With r2SCAN+rVV10, we obtain for SnH5C2PO3 [Cc] an avg. on-site spring constant k of Sn of 176 N/m, an avg. on-site spring constant k of H of 222 N/m, an avg. on-site spring constant k of C of 777 N/m, an avg. on-site spring constant k of P of 924 N/m and an avg. on-site spring constant k of O of 317 N/m.
With r2SCAN, we obtain for Ni2W(CN)8 [I4/mcm] an avg. on-site spring constant k of Ni of 401 N/m, an avg. on-site spring constant k of W of 718 N/m, an avg. on-site spring constant k of C of 728 N/m and an avg. on-site spring constant k of N of 735 N/m.
With r2SCAN, we obtain for NaCu(SO4)F [C2/c] an avg. on-site spring constant k of Na of 42 N/m, an avg. on-site spring constant k of Cu of 226 N/m, an avg. on-site spring constant k of S of 1195 N/m, an avg. on-site spring constant k of O of 352 N/m and an avg. on-site spring constant k of F of 149 N/m.
Calculations on UB2O6 (uranyl metaborate) [C2/c] with r2SCAN+rVV10 yield an avg. on-site spring constant k of U of 755 N/m, an avg. on-site spring constant k of B of 667 N/m and an avg. on-site spring constant k of O of 373 N/m.
With r2SCAN, we obtain for NaY(SO4)2 (sodium yttrium sulfate) [P21/m] an avg. on-site spring constant k of Na of 43 N/m, an avg. on-site spring constant k of Y of 228 N/m, an avg. on-site spring constant k of S of 1262 N/m and an avg. on-site spring constant k of O of 370 N/m.
Calculations on alpha-BaCu2S2 with r2SCAN yield an avg. on-site spring constant k of Ba of 86 N/m, an avg. on-site spring constant k of Cu of 46 N/m and an avg. on-site spring constant k of S of 104 N/m.
Calculations on Rb2WCl6 [C2/m] with r2SCAN+U+rVV10 yield an avg. on-site spring constant k of Rb of 22 N/m, an avg. on-site spring constant k of W of 312 N/m and an avg. on-site spring constant k of Cl of 78 N/m.
Calculations on stannite Cu2CdSiTe4 [I-42m] with r2SCAN+rVV10 yield an avg. on-site spring constant k of Cu of 70 N/m, an avg. on-site spring constant k of Cd of 76 N/m, an avg. on-site spring constant k of Si of 171 N/m and an avg. on-site spring constant k of Te of 131 N/m.
With r2SCAN, we obtain for alpha-lithium aluminum hydride an avg. on-site spring constant k of Li of 40 N/m, an avg. on-site spring constant k of Al of 272 N/m and an avg. on-site spring constant k of H of 84 N/m.
Calculations on KLi6IrO6 [R-3m] with r2SCAN yield an avg. on-site spring constant k of K of 45 N/m, an avg. on-site spring constant k of Li of 96 N/m, an avg. on-site spring constant k of Ir of 647 N/m and an avg. on-site spring constant k of O of 188 N/m.
With r2SCAN, we obtain for CaPdTeO6 [P-31c] an avg. on-site spring constant k of Ca of 107 N/m, an avg. on-site spring constant k of Pd of 647 N/m, an avg. on-site spring constant k of Te of 699 N/m and an avg. on-site spring constant k of O of 240 N/m.
Calculations on Mg14CdZnO16 [Pmmm] with r2SCAN yield an avg. on-site spring constant k of Mg of 176 N/m, an avg. on-site spring constant k of Cd of 263 N/m, an avg. on-site spring constant k of Zn of 173 N/m and an avg. on-site spring constant k of O of 187 N/m.
With r2SCAN, we obtain for Na4Al3Ge3O12Cl [P-43n] an avg. on-site spring constant k of Na of 52 N/m, an avg. on-site spring constant k of Al of 468 N/m, an avg. on-site spring constant k of Ge of 636 N/m, an avg. on-site spring constant k of O of 301 N/m and an avg. on-site spring constant k of Cl of 38 N/m.
Calculations on K3Pb2PaS6 [C2/m] with r2SCAN+rVV10 yield an avg. on-site spring constant k of K of 38 N/m, an avg. on-site spring constant k of Pb of 60 N/m, an avg. on-site spring constant k of Pa of 250 N/m and an avg. on-site spring constant k of S of 81 N/m.
With r2SCAN, we obtain for TiAsTe [Immm] an avg. on-site spring constant k of Ti of 163 N/m, an avg. on-site spring constant k of As of 126 N/m and an avg. on-site spring constant k of Te of 131 N/m.
With r2SCAN+U, we obtain for BaCr2(P2O7)2 [P-1] an avg. on-site spring constant k of Ba of 85 N/m, an avg. on-site spring constant k of Cr of 384 N/m, an avg. on-site spring constant k of P of 1016 N/m and an avg. on-site spring constant k of O of 374 N/m.
Calculations on Ca2VO4Cl [Pbcm] with r2SCAN yield an avg. on-site spring constant k of Ca of 101 N/m, an avg. on-site spring constant k of V of 845 N/m, an avg. on-site spring constant k of O of 242 N/m and an avg. on-site spring constant k of Cl of 53 N/m.
Calculations on VFe4AlSi2 [R-3m] with r2SCAN yield an avg. on-site spring constant k of V of 262 N/m, an avg. on-site spring constant k of Fe of 275 N/m, an avg. on-site spring constant k of Al of 222 N/m and an avg. on-site spring constant k of Si of 210 N/m.
Calculations on K2C2O4·H2O [C2/c] with r2SCAN yield an avg. on-site spring constant k of K of 42 N/m, an avg. on-site spring constant k of H of 253 N/m, an avg. on-site spring constant k of C of 853 N/m and an avg. on-site spring constant k of O of 428 N/m.
With r2SCAN, we obtain for AgSbF6 (silver hexafluoroantimonate) [R-3] an avg. on-site spring constant k of Ag of 54 N/m, an avg. on-site spring constant k of Sb of 796 N/m and an avg. on-site spring constant k of F of 152 N/m.
Calculations on Rb3Ag3P2 [R-3m] with r2SCAN+rVV10 yield an avg. on-site spring constant k of Rb of 30 N/m, an avg. on-site spring constant k of Ag of 84 N/m and an avg. on-site spring constant k of P of 112 N/m.
Calculations on Li8CoO6 [P63cm] with r2SCAN+U yield an avg. on-site spring constant k of Li of 86 N/m, an avg. on-site spring constant k of Co of 477 N/m and an avg. on-site spring constant k of O of 181 N/m.
Calculations on FePS [P21/c] with r2SCAN yield an avg. on-site spring constant k of Fe of 341 N/m, an avg. on-site spring constant k of P of 218 N/m and an avg. on-site spring constant k of S of 270 N/m.
Calculations on Rb2AgVSe4 [Fddd] with r2SCAN+rVV10 yield an avg. on-site spring constant k of Rb of 28 N/m, an avg. on-site spring constant k of Ag of 70 N/m, an avg. on-site spring constant k of V of 312 N/m and an avg. on-site spring constant k of Se of 113 N/m.
Calculations on Cu7Si [Fm-3m] with r2SCAN yield an avg. on-site spring constant k of Cu of 116 N/m and an avg. on-site spring constant k of Si of 103 N/m.
With r2SCAN+rVV10, we obtain for LiCSO3F3 (lithium triflate) [P21/c] an avg. on-site spring constant k of Li of 76 N/m, an avg. on-site spring constant k of C of 770 N/m, an avg. on-site spring constant k of S of 1283 N/m, an avg. on-site spring constant k of O of 400 N/m and an avg. on-site spring constant k of F of 282 N/m.
Calculations on Ge(SeO3)2 [Pa-3] with r2SCAN yield an avg. on-site spring constant k of Ge of 419 N/m, an avg. on-site spring constant k of Se of 522 N/m and an avg. on-site spring constant k of O of 265 N/m.
Calculations on CdZnTe2 [Cm] with r2SCAN+rVV10 yield an avg. on-site spring constant k of Cd of 84 N/m, an avg. on-site spring constant k of Zn of 78 N/m and an avg. on-site spring constant k of Te of 113 N/m.
Calculations on Rb3InS3 [C2/m] with r2SCAN+rVV10 yield an avg. on-site spring constant k of Rb of 30 N/m, an avg. on-site spring constant k of In of 174 N/m and an avg. on-site spring constant k of S of 88 N/m.
Calculations on MgVO2 [R-3m] with r2SCAN+U yield an avg. on-site spring constant k of Mg of 183 N/m, an avg. on-site spring constant k of V of 242 N/m and an avg. on-site spring constant k of O of 195 N/m.
Calculations on hexagonal GST with r2SCAN+rVV10 yield an avg. on-site spring constant k of Ge of 70 N/m, an avg. on-site spring constant k of Sb of 67 N/m and an avg. on-site spring constant k of Te of 72 N/m.